DFT results

Compound	Space group	Functional	Cell volume V [Å³]	Number of formula units Z
TaPd2Ni	I4/mmm, tetragonal	DFT-PBEsol	111.9	2